PBEsol run on rhombohedral Ta3W3Al2 [#155] finished: near-Fermi-level density of states (DOS, window half-width ≈ 0.4 eV) = 0.875 states/eV per atom
r²SCAN+rVV10 with HSE06 band edges run on tetragonal CoPt (001)/rhombohedral BiFeO3 (11-20) interface (remark: this method failed a lab check: a barrier's change between two metals on one substrate) finished: Ec − EF at the interface = 1.26 eV, EF − Ev at the interface = 2.12 eV
r2SCAN run on Zr3Au4Ge2 [P-62m] finished: Im ε_inter at ħω = 0.5 eV = 41, Im ε_inter at ħω = 0.75 eV = 24, Im ε_inter at ħω = 1 eV = 18, Im ε_inter at ħω = 1.25 eV = 20, Im ε_inter at ħω = 1.5 eV = 21, Im ε_inter at ħω = 2 eV = 21
r2SCAN run on orthorhombic InGa5 [#65] finished: average volume per atom = 19.4 Å^3/atom
PBEsol + SOC run on cubic Ba3Ir4Sn4 [#217] finished: superconducting pairing gap = 0.046 meV, London penetration length = 100 nm, coherence length = 890 nm, electronic heat capacity coefficient renormalised by electron-phonon coupling = 24 mJ/(K² mol of formula units), spin-summed density of states at the Fermi energy = 0.66 per eV per atom, plasma frequency ωp = 2.3 eV
SCAN+rVV10 run on Pb3Mg3Se2Te4 [Cm] finished: calculated energy band gap = 1.35 eV
r2SCAN run on Ta2Nb3VN6 [P-6m2] finished: resistivity ρ at 300 K = 29.1 μΩ cm
r²SCAN+U run on triclinic Li2MnC2O7F [#2] finished: average volume per atom = 9.9 Å^3/atom
AM05 run on monoclinic Cs2BaCd2Se4 [#12], Sb-on-Se substitution (3-fold site), sublattice concentration 1/12 finished: calculated widest gap in the density of states around EF = 1.240 eV, calculated energy gap between occupied and unoccupied states = 0.149 eV
r2SCAN run on tetragonal NbV5Sb2 [#115] finished: formation energy = -0.26 eV atom⁻¹
HSE06 run on cubic Sr2InRhO6 [#225] finished: calculated smallest valence-to-conduction band separation at the same k-point = 1.42 eV
r2SCAN run on Ca3F7 [C2/m] finished: fully spin-polarised energy range at the top of the valence band = 0.01 eV, E_CBM(opposite spin) − E_CBM = 6.71 eV
vdW-DF-cx run on monoclinic KEuSiS4 [#4] finished: net magnetization = 0.86 μB/atom
r²SCAN+rVV10 run on tetragonal In2Sn2Bi [#139] finished: elastic modulus c11 = 61.4 GPa, elastic modulus c12 = 42.4 GPa, elastic modulus c13 = 45.5 GPa, elastic modulus c33 = 47.4 GPa, elastic modulus c44 = 17.2 GPa, elastic modulus c66 = 3.1 GPa
r²SCAN + SOC run on tetragonal Pd2MnAl [#123] finished: anisotropy constant K = -0.88 MJ/m³, magnetic anisotropy energy (MAE) = -0.32 meV per magnetic atom
r²SCAN with HSE06 band edges run on rhombohedral Ca2Hf7O16 [#148], interstitial H atom, in the growth limit that most favours this defect (remark: further charges may be stable) finished: energy of formation for net charge +1 with the electron chemical potential at the VBM = -1.75 eV, energy of formation for net charge -1 with the electron chemical potential at the VBM = 5.04 eV